Simulation summary

CaInMo2O8 (I-4) was studied in r²SCAN+U, where its field gradient Vzz (Ca) equals -0.66 ×10²¹ V/m², its field gradient's asymmetry (Ca) equals 0.01, its quadrupole coupling size (Ca) equals 0.651 MHz, its highest NQR line (Ca) equals 0.140 MHz, its field gradient Vzz (In) equals 6.98 ×10²¹ V/m² and its field gradient's asymmetry (In) equals 0.01.
Cr5Ir (Cmmm) was studied in r2SCAN, where its absorption of a small sphere in water (400 to 700 nm) equals 10 μm²/μm³ and its absorption of a small sphere in water (700 to 1350 nm) equals 3.4 μm²/μm³.
MnNbTa₂ (P4/mmm) was studied in r2SCAN, where its quadrupole coupling size (Nb) equals 24.1 MHz, its highest NQR line (Nb) equals 4.02 MHz, its field gradient Vzz (Mn) equals -3.30 ×10²¹ V/m², its field gradient's asymmetry (Mn) equals 0.00, its quadrupole coupling size (Mn) equals 26.4 MHz and its highest NQR line (Mn) equals 7.91 MHz.
Within WC, InCa₂ (P6̄2m) (using the Sr₂In cell parameters) is found to have a density of states within about 0.2 eV of the Fermi level of 0.769 states/eV per atom.
Within r2SCAN, Y2Ni4CuAs3 (P-4m2) is found to have an absorption of a small sphere in water (400 to 700 nm) of 19 μm²/μm³ and an absorption of a small sphere in water (700 to 1350 nm) of 6.9 μm²/μm³.
MgAg2F8 (I422) was studied in HSE06, where its onset of strong absorption (10 per μm) equals 3.775 eV, its reflectance at 589 nm equals 7.561 %, its refractive index at 589 nm equals 1.758, its extinction coefficient at 589 nm equals 0.000, its refractive index at 193 nm equals 1.132 and its extinction coefficient at 193 nm equals 1.301.
Within r²SCAN with HSE06 band edges, Sb on Ge's site in Cu2CdGeTe2S2 (C2) is found to have a zero phonon line (hole capture at charge 0) of 0.58 eV, a relaxation energy (hole capture at charge 0) of 0.15 eV, a mean phonon energy (hole capture at charge 0) of 15 meV, a lower bound on the Huang Rhys factor (hole capture at charge 0) of 10.4, a classical barrier to nonradiative capture (hole capture at charge 0) of 0.31 eV and an emission peak if radiative (hole capture at charge 0) of 0.43 eV.
A (111) slab of InZn₄ (Cmcm) was studied in r2SCAN, where its work function equals 4.11 eV.